MnBaO2Br in Cmcm was studied in r2SCAN+U, where its highest phonon frequency equals 684 cm-1, its highest longitudinal phonon frequency at gamma equals 680 cm-1, its mean phonon frequency equals 258 cm-1, its Debye temperature of the mean phonon frequency equals 496 K, its widest phonon gap equals 86 cm-1 and its zero point energy equals 48.0 meV/atom. InMnY3S7 in P63 was studied in DFT (r2SCAN), where its highest phonon frequency equals 387 cm-1, its highest longitudinal phonon frequency at gamma equals 387 cm-1, its mean phonon frequency equals 191 cm-1, its Debye temperature of the mean phonon frequency equals 367 K, its widest phonon gap equals 34 cm-1 and its zero point energy equals 35.5 meV/atom.